Calculated properties

NaZnP (P4/nmm), electrons | r2SCAN + SOC | maximum S²σ/τ at 600 K for abs(S) ≥ 100 μV/K 14 ×10¹⁰ W/(m K² s) | maximum S²σ/τ at 900 K for abs(S) ≥ 100 μV/K 23 ×10¹⁰ W/(m K² s)
triclinic Sr3Te4O11 (P-1), holes | HSE06 + SOC | (S²σ/τ)_max at T = 300 K 7.8 ×10¹⁰ W/(m K² s) | (S²σ/τ)_max at T = 600 K 8.5 ×10¹⁰ W/(m K² s) | (S²σ/τ)_max at T = 900 K 7.1 ×10¹⁰ W/(m K² s)
monticellite (CaMgSiO4) (Pnma), electrons | HSE06 + SOC | (S²σ/τ)_max at T = 300 K 2.8 ×10¹⁰ W/(m K² s) | (S²σ/τ)_max at T = 600 K 7.8 ×10¹⁰ W/(m K² s) | (S²σ/τ)_max at T = 900 K 14 ×10¹⁰ W/(m K² s)
orthorhombic ScInSe3 (Cmc2_1), holes | HSE06 + SOC | (S²σ/τ)_max at T = 300 K 4.4 ×10¹⁰ W/(m K² s) | (S²σ/τ)_max at T = 600 K 11 ×10¹⁰ W/(m K² s) | (S²σ/τ)_max at T = 900 K 20 ×10¹⁰ W/(m K² s)
orthorhombic CaLa2O4 (Pnma), holes | HSE06 + SOC | (S²σ/τ)_max at T = 300 K 7.5 ×10¹⁰ W/(m K² s) | (S²σ/τ)_max at T = 600 K 12 ×10¹⁰ W/(m K² s) | (S²σ/τ)_max at T = 900 K 14 ×10¹⁰ W/(m K² s)
orthorhombic LiSr2Ge3 (Fmmm), electrons | HSE06 + SOC | (S²σ/τ)_max at T = 300 K 2.4 ×10¹⁰ W/(m K² s) | (S²σ/τ)_max at T = 600 K 7.0 ×10¹⁰ W/(m K² s) | (S²σ/τ)_max at T = 900 K 12 ×10¹⁰ W/(m K² s)
triclinic C10H12CdN4O4 (P-1), holes | r2SCAN + SOC (remark: The holes are so heavy that they may hop rather than move in bands, which the calculation assumes) | (S²σ/τ)_max at T = 300 K 1.4 ×10¹⁰ W/(m K² s) | (S²σ/τ)_max at T = 600 K 3.3 ×10¹⁰ W/(m K² s) | (S²σ/τ)_max at T = 900 K 5.7 ×10¹⁰ W/(m K² s)
tetragonal ZnAl2GeN4 (I-42m), electrons | HSE06 + SOC | (S²σ/τ)_max at T = 300 K 2.2 ×10¹⁰ W/(m K² s) | (S²σ/τ)_max at T = 600 K 9.2 ×10¹⁰ W/(m K² s) | (S²σ/τ)_max at T = 900 K 23 ×10¹⁰ W/(m K² s)
Y2SeS2 (Immm), electrons | HSE06 + SOC | (S²σ/τ)_max at T = 300 K 6.3 ×10¹⁰ W/(m K² s) | (S²σ/τ)_max at T = 600 K 22 ×10¹⁰ W/(m K² s) | (S²σ/τ)_max at T = 900 K 43 ×10¹⁰ W/(m K² s)
rhombohedral NaTlO2 (R-3m), holes | r2SCAN + SOC (remark: The undoped crystal's own electrons and holes change the coefficient by 10 μV/K or more up to 10¹⁹ per cm³ at 900 K, and the second set's often at heavier doping and lower temperature too. Those values hang on the gap, and on giving electrons and holes the same relaxation time. r2SCAN usually makes a gap too narrow. HSE06 gives these bands a gap of 1.80 eV) | (S²σ/τ)_max at T = 300 K 26 ×10¹⁰ W/(m K² s) | (S²σ/τ)_max at T = 600 K 59 ×10¹⁰ W/(m K² s) | (S²σ/τ)_max at T = 900 K 70 ×10¹⁰ W/(m K² s)
orthorhombic CsBaPS4 (Pnma), electrons | HSE06 + SOC | (S²σ/τ)_max at T = 300 K 3.4 ×10¹⁰ W/(m K² s) | (S²σ/τ)_max at T = 600 K 8.9 ×10¹⁰ W/(m K² s) | (S²σ/τ)_max at T = 900 K 15 ×10¹⁰ W/(m K² s)
orthorhombic PtSnSe (Pca2_1), electrons | HSE06 + SOC | (S²σ/τ)_max at T = 300 K 8.5 ×10¹⁰ W/(m K² s) | (S²σ/τ)_max at T = 600 K 27 ×10¹⁰ W/(m K² s) | (S²σ/τ)_max at T = 900 K 53 ×10¹⁰ W/(m K² s)
monoclinic Mg2Pt3O8 (C2/m), electrons | HSE06 + SOC | (S²σ/τ)_max at T = 300 K 26 ×10¹⁰ W/(m K² s) | (S²σ/τ)_max at T = 600 K 43 ×10¹⁰ W/(m K² s) | (S²σ/τ)_max at T = 900 K 47 ×10¹⁰ W/(m K² s)
trigonal Mg2Al2Se5 (P-3m1), holes | r2SCAN + SOC | (S²σ/τ)_max at T = 300 K 5.8 ×10¹⁰ W/(m K² s) | (S²σ/τ)_max at T = 600 K 17 ×10¹⁰ W/(m K² s) | (S²σ/τ)_max at T = 900 K 30 ×10¹⁰ W/(m K² s)
rhombohedral arsenic telluride, electrons | r2SCAN + SOC (remark: The undoped crystal's own electrons and holes change the coefficient by 10 μV/K or more up to 10¹⁸ per cm³ at 300 K, up to 10¹⁹ at 600 K and up to 10²⁰ at 900 K, and the second set's often at heavier doping and lower temperature too. Those values hang on the gap, and on giving electrons and holes the same relaxation time. r2SCAN usually makes a gap too narrow. HSE06 gives these bands a gap of 0.38 eV) | maximum S²σ/τ at 300 K for abs(S) ≥ 100 μV/K 15 ×10¹⁰ W/(m K² s)
orthorhombic RuSbAs (Pmn2_1), holes | r2SCAN + SOC (remark: The undoped crystal's own electrons and holes change the coefficient by 10 μV/K or more up to 10¹⁹ per cm³ at 600 K and up to 10²⁰ at 900 K, and the second set's often at heavier doping and lower temperature too. Those values hang on the gap, and on giving electrons and holes the same relaxation time. r2SCAN usually makes a gap too narrow. HSE06 gives these bands a gap of 0.72 eV) | (S²σ/τ)_max at T = 300 K 36 ×10¹⁰ W/(m K² s) | (S²σ/τ)_max at T = 600 K 89 ×10¹⁰ W/(m K² s) | (S²σ/τ)_max at T = 900 K 120 ×10¹⁰ W/(m K² s)
orthorhombic YPdAs (Pnma), electrons | HSE06 + SOC | maximum S²σ/τ at 300 K for abs(S) ≥ 100 μV/K 8.5 ×10¹⁰ W/(m K² s)
triclinic Hg2CdO2(SO4) (P-1), electrons | HSE06 + SOC | (S²σ/τ)_max at T = 300 K 3.1 ×10¹⁰ W/(m K² s) | (S²σ/τ)_max at T = 600 K 8.5 ×10¹⁰ W/(m K² s) | (S²σ/τ)_max at T = 900 K 15 ×10¹⁰ W/(m K² s)
orthorhombic Ba2SrO3 (Immm), holes | r2SCAN + SOC | (S²σ/τ)_max at T = 300 K 38 ×10¹⁰ W/(m K² s) | (S²σ/τ)_max at T = 600 K 62 ×10¹⁰ W/(m K² s) | (S²σ/τ)_max at T = 900 K 82 ×10¹⁰ W/(m K² s)
B2 silver fluoride, electrons | HSE06 + SOC | (S²σ/τ)_max at T = 300 K 2.5 ×10¹⁰ W/(m K² s) | (S²σ/τ)_max at T = 600 K 7.0 ×10¹⁰ W/(m K² s) | (S²σ/τ)_max at T = 900 K 13 ×10¹⁰ W/(m K² s)
Li2TeO3 (C2/c), holes | HSE06 + SOC | (S²σ/τ)_max at T = 300 K 10 ×10¹⁰ W/(m K² s) | (S²σ/τ)_max at T = 600 K 15 ×10¹⁰ W/(m K² s) | (S²σ/τ)_max at T = 900 K 16 ×10¹⁰ W/(m K² s)
Sr2ZnSbP (Cmc21), electrons | r2SCAN + SOC (remark: The undoped crystal's own electrons and holes change the coefficient by 10 μV/K or more up to 10¹⁹ per cm³ at 600 K and up to 10¹⁹ at 900 K, and the second set's often at heavier doping and lower temperature too. Those values, of which some even have their sign reversed, hang on the gap, and on giving electrons and holes the same relaxation time. r2SCAN usually makes a gap too narrow. HSE06 gives these bands a gap of 0.62 eV) | (S²σ/τ)_max at T = 300 K 6.3 ×10¹⁰ W/(m K² s) | (S²σ/τ)_max at T = 600 K 12 ×10¹⁰ W/(m K² s) | (S²σ/τ)_max at T = 900 K 18 ×10¹⁰ W/(m K² s)
monoclinic Zn(NH3)2Se4 (P2_1), holes | HSE06 + SOC | (S²σ/τ)_max at T = 300 K 11 ×10¹⁰ W/(m K² s) | (S²σ/τ)_max at T = 600 K 20 ×10¹⁰ W/(m K² s) | (S²σ/τ)_max at T = 900 K 21 ×10¹⁰ W/(m K² s)
rhombohedral LiSr3NbO6 (R-3c), holes | HSE06 + SOC | (S²σ/τ)_max at T = 300 K 16 ×10¹⁰ W/(m K² s) | (S²σ/τ)_max at T = 600 K 25 ×10¹⁰ W/(m K² s) | (S²σ/τ)_max at T = 900 K 27 ×10¹⁰ W/(m K² s)
C4H14F5InN2 (Ibam), electrons | HSE06 + SOC | (S²σ/τ)_max at T = 300 K 6.4 ×10¹⁰ W/(m K² s) | (S²σ/τ)_max at T = 600 K 16 ×10¹⁰ W/(m K² s) | (S²σ/τ)_max at T = 900 K 24 ×10¹⁰ W/(m K² s)
tetragonal AgCd2InSe4 (I-42m), holes | HSE06 + SOC | maximum S²σ/τ at 300 K for abs(S) ≥ 100 μV/K 6.6 ×10¹⁰ W/(m K² s) | maximum S²σ/τ at 600 K for abs(S) ≥ 100 μV/K 24 ×10¹⁰ W/(m K² s)
InSiTe3 (P-31m), holes | r2SCAN + SOC (remark: The undoped crystal's own electrons and holes change the coefficient by 10 μV/K or more up to 10¹⁸ per cm³ at 600 K and up to 10¹⁹ at 900 K, and the second set's often at heavier doping and lower temperature too. Those values, of which some even have their sign reversed, hang on the gap, and on giving electrons and holes the same relaxation time. r2SCAN usually makes a gap too narrow. HSE06 gives these bands a gap of 0.81 eV) | maximum S²σ/τ at 300 K for abs(S) ≥ 100 μV/K 9.9 ×10¹⁰ W/(m K² s)
rhombohedral NaSr3NbO6 (R-3c), holes | r2SCAN + SOC | (S²σ/τ)_max at T = 300 K 14 ×10¹⁰ W/(m K² s) | (S²σ/τ)_max at T = 600 K 18 ×10¹⁰ W/(m K² s) | (S²σ/τ)_max at T = 900 K 19 ×10¹⁰ W/(m K² s)
monoclinic Bi4Se5S (C2/m), electrons | HSE06 + SOC | maximum S²σ/τ at 300 K for abs(S) ≥ 100 μV/K 3.5 ×10¹⁰ W/(m K² s)
ottemannite tin sesquisulfide, holes | HSE06 + SOC | (S²σ/τ)_max at T = 300 K 8.3 ×10¹⁰ W/(m K² s) | (S²σ/τ)_max at T = 600 K 17 ×10¹⁰ W/(m K² s) | (S²σ/τ)_max at T = 900 K 25 ×10¹⁰ W/(m K² s)
B2 barium telluride, electrons | HSE06 + SOC | (S²σ/τ)_max at T = 300 K 8.0 ×10¹⁰ W/(m K² s) | (S²σ/τ)_max at T = 600 K 28 ×10¹⁰ W/(m K² s) | (S²σ/τ)_max at T = 900 K 56 ×10¹⁰ W/(m K² s)
rhombohedral AlRhF6 (R-3), holes | HSE06 + SOC (remark: The holes are so heavy that they may hop rather than move in bands, which the calculation assumes) | (S²σ/τ)_max at T = 300 K 8.8 ×10¹⁰ W/(m K² s) | (S²σ/τ)_max at T = 600 K 6.2 ×10¹⁰ W/(m K² s) | (S²σ/τ)_max at T = 900 K 5.2 ×10¹⁰ W/(m K² s)